Crystal; Symmetry; Theory; Share of the lattice thermal conductivity that is tunnelling between modes at 300 K by the Boltzmann equation in HSE06 [%]; Ratio of the lattice thermal conductivity in HSE06 at 300 K in the best direction to that in the worst; Lattice thermal conductivity in HSE06 at 300 K in the worst direction [W/(m K)]; Mean width of the phonons, as a share of their frequency, in HSE06 at 300 K [%]; Mean lattice thermal conductivity at 300 K by the Boltzmann equation in HSE06 [W/(m K)]
Ag2ZnSiTe4; I-4; Boltzmann equation in the hybrid HSE06; 6.20; 1.01; 1.39; 3.6; 1.40